Calculations on Nb1 Sb1 Si1 (P4/nmm) with r2SCAN meta-GGA yield a magnetic moment per formula unit of 0.00 μB.
Calculations on Li5Cu2Ni5O12 (C2) with r2SCAN meta-GGA (remark: another spin order may be lower) yield a total moment μ_tot of 7.01 μB per formula unit.
Calculations on Sc2FeRh5B2 (P4/mbm) with r2SCAN meta-GGA yield a magnetic moment of 4.75 μB per formula unit.
Calculations on Ag2 Cr1 O2 (P-3m1) with MS-B86bl yield a net moment of 2.73 μB/formula unit.